Calculated properties

* Cu(CO)(HSO₄) [P2₁/c]: r2SCAN+rVV10 electric field gradient Vzz at Cu -3.73 ×10²¹ V/m², η of the EFG at Cu 0.09, magnitude of the Cu quadrupole coupling constant 19.9 MHz, highest ν_NQR(Cu) 9.94 MHz, electric field gradient Vzz at H 2.81 ×10²¹ V/m², η of the EFG at H 0.18